DFT results

Compound, Symmetry, Functional, Volume of the conventional unit cell (4 atoms) [Å³]
trigonal ZrVN2, P-3m1, SevenNet-l3i5 (machine-learned potential), 43.29